Q: What does r2SCAN meta-GGA give for rubidium uranate (I4/mmm, No. 139)?
A: The rms vibrational amplitude of rubidium in the c direction at 298 K is 0.113 angstrom, the root-mean-square displacement of rubidium perpendicular to the c axis at 298 K is 0.125 angstrom, the rms vibrational amplitude of uranium in the c direction at 298 K is 0.085 angstrom, the root-mean-square displacement of uranium perpendicular to the c axis at 298 K is 0.063 angstrom, the rms vibrational amplitude of oxygen in the c direction at 298 K is 0.119 angstrom and the root-mean-square displacement of oxygen perpendicular to the c axis at 298 K is 0.118 angstrom.

Q: What does r2SCAN meta-GGA give for HfV₂Ga₄ (I4/mmm, No. 139)?
A: The rms vibrational amplitude of hafnium in the c direction at 298 K is 0.074 angstrom, the root-mean-square displacement of hafnium perpendicular to the c axis at 298 K is 0.069 angstrom, the rms vibrational amplitude of vanadium in the c direction at 298 K is 0.061 angstrom, the root-mean-square displacement of vanadium perpendicular to the c axis at 298 K is 0.063 angstrom, the rms vibrational amplitude of gallium in the c direction at 298 K is 0.085 angstrom and the root-mean-square displacement of gallium perpendicular to the c axis at 298 K is 0.068 angstrom.